formula, symmetry, theory, result
orthorhombic ordered Mg0.4Zn0.6S0.8Se0.2, "Imm2, orthorhombic", PBEsol, unit-cell volume 422.8 Å³; number of atoms in the cell 20; volume per atom 21.14 Å³
rhombohedral K4AsF, "R-3m, rhombohedral", PET-MAD-S 1.6 (machine-learned potential), unit-cell volume (hexagonal axes) 533.9 Å³; number of formula units Z 3
NaH, Fm-3m, PBEsol, unit-cell volume 110.0 Å³; number of formula units Z 4
monoclinic TiNbRu4Rh2Al4, "C2/m, monoclinic", rev-vdW-DF2, unit-cell volume (24 atoms) 337.6 Å³; volume per atom 14.07 Å³